compound  symmetry  theory  result
Al3B5N5Sb3  P3m1, No. 156  rev-vdW-DF2  volume of the conventional unit cell 194.7 Å³; number of atoms in the cell 16
TaCrN2  P3m1, No. 156  PET-OMat-S (machine-learned potential)  volume of the unit cell 47.89 Å³; number of formula units Z 1; volume per atom 11.97 Å³
rocksalt CdS  Fm-3m, No. 225  HSEsol  unit cell volume 156.6 Å³; number of formula units Z 4
Rb3Au3Sb2  R-3m, No. 166  GGA-PBE  cell volume V (hexagonal axes, Z = 3) 839.3 Å³; volume per atom 34.97 Å³
V2ZrTiSi4  Pm  GGA-PBEsol  unit cell volume 115.6 Å³; number of formula units Z 1
TaMo3  P4/nmm, No. 129  DFT-LDA  conventional cell volume 125.0 Å³; number of formula units Z 2
Pb3NSb  Pm-3m, No. 221  GGA-PBE  unit cell volume 132.9 Å³; number of atoms in the cell 5
Al5As4Sb  I-4m2  PBE+D3(BJ)  cell volume (20 atoms) 480.3 Å³; volume per atom 24.02 Å³